- MgZr2O5 (Cmcm), at 300 K: r2SCAN cubic force at classical thermal amplitudes (% of harmonic) 14, percent 4-phonon contribution to τ⁻¹ of heat-carrying phonons 8, tunnelling contribution as a percentage of thermal conductivity 5
- NaClF2 (P63/mmc): PBEsol mean electronic dielectric constant ε∞ 2.279, n∞ (orientational average) 1.510, double refraction (ne − no) 0.338